DFT results

Within r2SCAN with HSE06 band edges, magnesium on the tantalum site in corundum-type Mg4Ta2O9 (space group P-3c1) (in the growth environment that most promotes this defect) (remark: further charges may be stable) is found to have an energy of formation for net charge +2 with the electron chemical potential at the VBM of 3.70 eV, an energy of formation for net charge +1 with the electron chemical potential at the VBM of 4.39 eV, an energy of formation for net charge 0 with the electron chemical potential at the VBM of 5.38 eV, an energy of formation for net charge -1 with the electron chemical potential at the VBM of 7.12 eV, an energy of formation for net charge -2 with the electron chemical potential at the VBM of 8.67 eV and an energy of formation for net charge -3 with the electron chemical potential at the VBM of 11.75 eV. Within r2SCAN meta-GGA, rooseveltite (bismuth orthoarsenate) is found to have a pressure coefficient dω/dp of the highest optical phonon of 4.7 cm-1/GPa, a Grüneisen parameter γi of the highest-wavenumber mode of 0.46 and a bulk modulus of elasticity of 83 GPa. Within PET-OMat-S (machine-learned potential), tetragonal IrPtCu2 (space group P4mm) is found to have a ΔEf of 0.04 eV per atom. Pt (100) [Fm-3m] on top of Cu2CdSiTe4 (001) [I-42m] was studied in r2SCAN+rVV10 with HSE06 band edges (remark: this method failed a lab check: a barrier's change between two metals on one substrate), where its φBn equals 0.796 eV and its φBp equals 0.344 eV. Within r2SCAN meta-GGA, orthorhombic BaCaO2 (space group Pnma) (T/K = 600) is found to have an a-axis κph within one 100 nm crystallite of 1.5 W/m·K, a grain-interior phonon thermal conductivity parallel to b at 100 nm grain size of 2.2 W/m·K and a lattice contribution to the thermal conductivity along c within one grain of size 100 nm of 1.5 W/m·K. hexagonal FeCoPt (space group P6_3/mmc) (external pressure of 4.5 GPa) was studied in mBEEF, where its net magnetic moment μ equals 1.70 μ_B/atom. Within DFT-LDA, rhombohedral NaIrS2 (space group R3m) is found to have a ΔEf of -0.81 eV per atom. Within SCAN+rVV10, a silicon-on-germanium substitution in tetragonal Na2BeGeSe4 (space group I-4) (substituted fraction x = 1/4) (remark: doubtful: it includes the strain energy of another functional's geometry) is found to have a substitution energy of -0.66 eV. O on Sb's site in CsK2Sb (space group Fm-3m) (in the growth that favours it most) was studied in r2SCAN+rVV10 with HSE06 band edges, where its energy of formation for net charge +1 with the electron chemical potential at the VBM equals 0.84 eV, its energy of formation for net charge 0 with the electron chemical potential at the VBM equals 1.74 eV and its energy of formation for net charge -1 with the electron chemical potential at the VBM equals 3.56 eV. Within r2SCAN+U, rhombohedral SrMn(BO3)2 (space group R-3) is found to have an incompressibility of 125 GPa. Within r2SCAN+rVV10, monoclinic RbNpCl4 (space group C2/c) is found to have a net magnetization of 0.25 T. Within r2SCAN meta-GGA, a neutral missing hafnium atom in tetragonal La2HfIn9 (space group P4/mmm) (Hf-rich) is found to have a defect formation enthalpy ΔHf of 0.53 eV. tetragonal Ca2AgGe (space group P4/mmm) was studied in r2SCAN meta-GGA, where its 4d orbital population per Ag atom (occupied states) equals 9.9, its centre of gravity of the occupied Ag 4d states with respect to the Fermi energy equals -4.87 eV, its 4s orbital population per Ge atom (occupied states) equals 1.8, its centre of gravity of the occupied Ge 4s states with respect to the Fermi energy equals -7.92 eV, its 4p orbital population per Ge atom (occupied states) equals 3.9 and its centre of gravity of the occupied Ge 4p states with respect to the Fermi energy equals -1.58 eV. Within DD-r2SCANH, trigonal Hf2S3Se (space group P3m1) is found to have a calculated largest spacing between adjacent energy levels near the Fermi level of 1.554 eV and a calculated E_LUMO − E_HOMO of 1.554 eV. Within r2SCAN+rVV10, PbMgSe2 (space group Pmmn) is found to have a longest Mg bond length in the first coordination shell of 2.591 angstrom. tetragonal BeSnSb2 (space group I-42d) was studied in r2SCAN's bands fitted to HSE06's (with spin-orbit coupling), where its band gap used in the calculation (HSE06 with spin-orbit coupling) equals 0.28 eV.